Calculations on cubic intermetallic ZrCo5 in F-43m with r²SCAN+rVV10 yield a net moment of 7.65 μB/formula unit. Calculations on Cs2LiGe3As in P213 with hybrid DFT (HSE06) yield a magnetic moment of 0.00 μB per formula unit.